DFT results

We ran DFT (PBEsol) on CaAlSiH (P3m1, no. 156) (-3% biaxial strain parallel to (0001)) and found that its bulk elastic modulus is 68 GPa. We ran PBE+D3(BJ) on MgLi2O2 (P-3m1) and found that its bulk elastic modulus is 118 GPa. When ordered Hf₀.₅Zr₀.₅N (P4/mmm, no. 123) is calculated with DFT (PBEsol), the bulk elastic modulus is 280 GPa. When KYSe₂ (R3̄m, no. 166) is calculated with PET-OMAD-S (machine-learned potential), the bulk elastic modulus is 39 GPa. When ordered Mg₀.₅Zn₀.₅Se (P3m1, no. 156) is calculated with PET-MAD-S 1.6 (machine-learned potential), the bulk elastic modulus is 53 GPa. When Gd₂Al₃Si (R3̄m, no. 166) is calculated with DFT (r2SCAN), the bulk elastic modulus is 87 GPa. We ran DFT (PBEsol) on β-SrCN₂ and found that its bulk elastic modulus is 63 GPa. We ran MACE-MPA-0 (machine-learned potential) on Ca₆Ge₂SO (C2/m, no. 12) and found that its bulk elastic modulus is 46 GPa. When PtAu (P4/mmm) is calculated with DFT (r2SCAN), the bulk elastic modulus is 208 GPa. When Ti₃NbAl₂ (I4/mmm, no. 139) is calculated with DFT (r2SCAN), the bulk elastic modulus is 131 GPa. We ran DFT (PBEsol) on TaGa₃ (I4/mmm, no. 139) (constrained to the TaAl₃ lattice) and found that its bulk elastic modulus is 133 GPa. When TaN (I4₁md, no. 109) is calculated with PET-OMAD-S (machine-learned potential), the bulk elastic modulus is 310 GPa. As measured, TaN (phase not stated) has a bulk modulus of 288 GPa. We ran DFT (r2SCAN) on Ni5Ga4 (R-3) (no spin) and found that its bulk elastic modulus is 178 GPa. When AuCu3-type YIn₃ is calculated with DFT (r2SCAN), the bulk elastic modulus is 60 GPa. We ran PET-MAD-S 1.6 (machine-learned potential) on InYAl₂N₄ (I4̄, no. 82) and found that its bulk elastic modulus is 157 GPa. We ran DFT (PBE) on Gd₂RhPd₃Sn₂ (Pn3̄m, no. 224) and found that its bulk elastic modulus is 109 GPa.